Calculated properties

Pa1 Pt5 Si1 (P4/mmm, no. 123), (111)-oriented surface
functional: r2SCAN meta-GGA
E_surf: 1.50 J/m^2

GeSnSSe (Pmm2)
functional: r2SCAN+rVV10
electron effective mass: 0.20 mₑ

MoS2 (0001) [P63/mmc] with a MgB9N (0001) [R-3m] overlayer
functional: r2SCAN+rVV10
work of separation per unit area: 0.746 J/m^2
minimum distance across the interface d_min: 1.98 Å
interface dipole barrier: -0.254 eV

LaFI2, sheet, two layers, parallel, I over I
functional: HSE06+D3
conduction band minimum below the vacuum level: 3.39 eV

Ca3 Cu2 Mg2 P4 (P-3m1, no. 164)
functional: r2SCAN meta-GGA
static dielectric constant ε_0: 16.2

Ag3 In1 La3 (C2/m, no. 12)
functional: r2SCAN meta-GGA
J_s: 0.039 T
spin polarization at the Fermi level: 5 %

La2MgPd4Zn3 (P-4m2)
functional: r2SCAN meta-GGA
electron occupation of the 5d subshell per lanthanum atom: 2.2
barycentre of the filled part of the La 5d band referenced to the Fermi energy: -2.40 eV
electron occupation of the 4f subshell per lanthanum atom: 0.2
barycentre of the filled part of the La 4f band referenced to the Fermi energy: -1.98 eV
electron occupation of the 4d subshell per palladium atom: 9.5
barycentre of the filled part of the Pd 4d band referenced to the Fermi energy: -3.27 eV

As2 Ba1 Sr2 (P-3m1, no. 164), O(As) center
functional: r2SCAN+rVV10 with HSE06 band edges
zero-phonon transition energy for hole capture by the q = 0 defect: 1.50 eV
Franck-Condon shift d_FC for capture of a hole by a center of charge 0: 0.54 eV
mean energy of the phonons coupled to hole capture by a centre of charge 0: 22 meV
lower bound on the Huang–Rhys factor S for hole capture in charge state 0: 24.7
classical nonradiative hole-trapping barrier (defect charge 0 before capture): 0.43 eV
E_em (radiative h⁺ capture, initial charge 0): 0.97 eV

Zr3SiO8 (I-42m), F on O's site, site 8i at 0.19 0.19 0.16
functional: r2SCAN with HSE06 band edges
remark: further charges may be stable
ε(+/0) − E_v: 4.80 eV
E_c − ε(+/0): 0.85 eV

BaSrScSbO6 (F-43m)
functional: HSE06 hybrid DFT
theoretical VBM–CBM gap: 5.58 eV

Li3 Sb2 Sm1 (P-3m1, no. 164), Mg(Li) center, defect at 2d (1/3, 2/3, 0.15), optimal synthesis conditions for its formation
functional: r2SCAN with HSE06 band edges
formation energy (E_F = E_g/2): 0.18 eV

Au2 Ba2 In1 (Immm, no. 71)
functional: HSE06 hybrid DFT
DOS near E_F (about ±0.2 eV): 0.587 states/eV per atom

Ag3 Al4 Ba2 Ge1 (P-4m2, no. 115)
functional: r2SCAN meta-GGA
size of the Ge NMR quadrupolar coupling C_Q: 43.7 MHz
highest nuclear quadrupole resonance frequency of germanium: 7.28 MHz

Ba2 F2 Hg1 Se2 (P-4m2, no. 115)
functional: WC
theoretical VBM–CBM gap: 1.25 eV

Cu1 Ni2 Pt1 Sc4 (R-3m, no. 166)
functional: r2SCAN meta-GGA
ω_p: 4.38 eV
root-mean-square Fermi velocity: 4.73 ×10⁵ m/s
ρ_0 × λ: 12.9 ×10⁻¹⁶ Ω m²
smallest principal plasma frequency: 4.32 eV
largest principal plasma frequency: 4.49 eV
product of bulk resistivity and mean free path (ρ_0λ) along the optimal axis: 12.5 ×10⁻¹⁶ Ω m²

a-Zn0.76In0.24O1.12
functional: r2SCAN+rVV10
remark: a learned potential made the glass
average Born effective charge of In: 3.18 e
average Born effective charge of O: -2.11 e
average Born effective charge of Zn: 2.11 e

Be1 Na1 Sb1 (P63/mmc, no. 194)
functional: r2SCAN meta-GGA
mean vibrational wavenumber of the Na sublattice: 127 1/cm
mean vibrational wavenumber of the Be sublattice: 426 1/cm
mean vibrational wavenumber of the Sb sublattice: 109 1/cm

Zr3RuCu2 (P-3m1)
functional: r2SCAN meta-GGA
width of the energy range where the principal components of Re ε differ in sign: 0.00 eV
interband ε_2 averaged over 800–2500 nm: 43

Mg1 Rb1 Sb1 (P4/nmm, no. 129)
functional: DFT-LDA
single-crystal elastic constant C13: 16.04 GPa
single-crystal elastic constant C33: 38.55 GPa
single-crystal elastic constant C44: 9.75 GPa
ν_VRH: 0.262
aggregate compressional wave velocity V_P: 3.362 km s⁻¹
aggregate shear-wave velocity V_S: 1.911 km s⁻¹

Eu1 Pd1 Si1 (P213, no. 198)
functional: r2SCAN meta-GGA
elastic stiffness constant C11: 98.4 GPa
elastic stiffness constant C12: 72.0 GPa
elastic stiffness constant C44: 31.3 GPa

Ga4 Ru2 Sc3 (C2/m, no. 12)
functional: r2SCAN meta-GGA
ρλ along the worst axis: 46.2 ×10⁻¹⁶ Ω m²

DyCuAl (P-62m)
functional: r2SCAN meta-GGA
phonon-limited resistivity at 300 K along the most conductive direction (r2SCAN): 29.47 μΩ cm

C26H20N6 (P-1, no. 2)
functional: r2SCAN+rVV10
ΔH_f: 0.10 eV atom⁻¹

S3 Se1 Te2 Ti3 (P31m, no. 157)
functional: rVV10
softest optical mode frequency at q = 0 (negative if unstable): 94.80 1/cm

MgAlSiP3 (C222)
functional: r2SCAN meta-GGA
ΔH_f: -0.54 eV atom⁻¹

rhombohedral perovskite lanthanum aluminum oxide, nearest-neighbor Mg(Al)–Mg(Al) pair
functional: r2SCAN meta-GGA
remark: a level of Mg_Al–Mg_Al may be missing
ΔE relative to the closest pair (lowest found, q = -2, d = 5.36 Å): -0.17 eV
ΔE relative to the closest pair (lowest found, q = -2, d = 5.37 Å): -0.18 eV

Al1 Er2 In1 La2 Mg2 (P-4m2, no. 115)
functional: r2SCAN, at 300 K with vibrations
r2SCAN volume at 300 K including vibrational effects: 27.69 A^3/atom

InGaZnO4 (P2/m), Si on Ga's site next to a vacancy of Zn, an ordered alloy
functional: HSE06 hybrid DFT
net magnetic moment of the defect with charge -1: 0 Bohr magnetons

Ag1 Ga3 Pd5 (P63/mcm, no. 193)
functional: r2SCAN meta-GGA
ρλ along the worst axis: 14.6 ×10⁻¹⁶ Ω m²

La3 Ni3 Si7 (Amm2, no. 38)
functional: r2SCAN meta-GGA
volume: 17.6 A^3/atom

Ca3 Cr3 O16 P4 (P-1, no. 2)
functional: r2SCAN+U
electron effective mass: 38.00 mₑ

Ag1 Al1 Ga1 Mg2 (P21/m, no. 11)
functional: r2SCAN meta-GGA
theoretical VBM–CBM gap: 0.00 eV